Compound	Symmetry	Functional	Result
MnCo₂Ga₃	P4/mmm	r2SCAN+rVV10	volume of the conventional unit cell (Z = 1) 73.11 Å³
Cd₃HgSTe₃	P3m1	SOGGA11	volume of the conventional unit cell 284.6 Å³; number of formula units Z 1
Cr₃Mn₄	I4/mmm	MEAM (force field)	volume of the conventional unit cell 171.4 Å³; number of atoms in the cell 14
Pt₉Al₂Sn	P-3m1	GGA-PBEsol	volume of the conventional unit cell (Z = 1) 180.6 Å³; volume per atom 15.05 Å³
Ge2S3Se	Cm	vdW-DF3-opt1	volume of the conventional unit cell 309.1 Å³; number of formula units Z 2
AgCuAl₂Te₄	I-4	HSE06+D3	volume of the conventional unit cell 443.5 Å³; number of atoms in the cell 16
ScPtGa₂	Cmcm	r²SCAN	volume of the conventional unit cell 269.8 Å³; number of formula units Z 4
cubic perovskite barium metaplumbate	-	SevenNet-0 (machine-learned potential)	volume of the conventional unit cell 82.80 Å³; number of formula units Z 1; volume per atom 16.56 Å³
SrPtRuO6	P312	r²SCAN	volume of the conventional unit cell (Z = 1) 125.2 Å³
MgZn3O4	P-43m	GGA-PBEsol	volume of the conventional unit cell 94.31 Å³; number of atoms in the cell 8; volume per atom 11.79 Å³
Ca₃SiO	Imma	HSE	volume of the conventional unit cell (20 atoms) 416.5 Å³
Cs₃MnCl₅	I4/mcm	r2SCAN+U	volume of the conventional unit cell 1276 Å³; number of formula units Z 4; volume per atom 35.44 Å³
PbO₂ (lead dioxide)	P-3m1	r²SCAN	volume of the conventional unit cell 45.54 Å³; number of atoms in the cell 3
Sn₃CdO₄	C2/m	rev-vdW-DF2	volume of the conventional unit cell 552.5 Å³; number of atoms in the cell 32; volume per atom 17.26 Å³
Sc₃AlO₆	R-3	MACE-MPA-0 (machine-learned potential)	volume of the conventional unit cell (hexagonal axes) 666.8 Å³; number of atoms in the cell 60
MoCr₂Si₆	C222	PET-OMat-S (machine-learned potential)	volume of the conventional unit cell 224.9 Å³; number of formula units Z 2
Sn₅STe₄	I4/mmm	GGA-PBE	volume of the conventional unit cell 628.5 Å³; number of formula units Z 2
MgAu₂	I4/mmm	r²SCAN	volume of the conventional unit cell (Z = 2) 105.5 Å³
Y2ScSi6	P6/mmm	r²SCAN	volume of the conventional unit cell (9 atoms) 165.9 Å³
LaNi₁₂B₆	Cmc2₁	BLYP	volume of the conventional unit cell 829.9 Å³; number of formula units Z 4
SrAgAs	P63/mmc	PBE+D3(BJ)	volume of the conventional unit cell 145.1 Å³; number of atoms in the cell 6
LuHfN	P-6m2	r2SCAN+SOC	volume of the conventional unit cell (6 atoms) 99.33 Å³
Hf₂VTiN₄	Cmmm	GGA-PBE	volume of the conventional unit cell 170.9 Å³; number of atoms in the cell 16
Hf₂TaGe₆	C222	GGA-PBEsol	volume of the conventional unit cell (Z = 2) 300.5 Å³; volume per atom 16.69 Å³
Cd₂GeSiO₆	P2₁/c	r²SCAN	volume of the conventional unit cell 195.4 Å³; number of formula units Z 2; volume per atom 9.772 Å³
MgYGa	P-62m	PET-OMAD-S (machine-learned potential)	volume of the conventional unit cell (9 atoms) 197.2 Å³
LiSrMgSiN₃	C2/m	r²SCAN	volume of the conventional unit cell 345.8 Å³; number of formula units Z 4
La₂TiRuO₆	P4/mmm	CHGNet 0.3.0 (machine-learned potential)	volume of the conventional unit cell 126.1 Å³; number of formula units Z 1; volume per atom 12.61 Å³
Mn4Fe3Ga2	P-1	r²SCAN	volume of the conventional unit cell (18 atoms) 240.5 Å³
Ba₂SbVO₆	Fm-3m	GGA-PBEsol	volume of the conventional unit cell 528.5 Å³; number of formula units Z 4
TiTaSi	Fddd	r²SCAN	volume of the conventional unit cell 757.0 Å³; number of formula units Z 16; volume per atom 15.77 Å³
Pr2MgAu4Hg2	R-3m	r²SCAN	volume of the conventional unit cell (hexagonal axes, 27 atoms) 616.7 Å³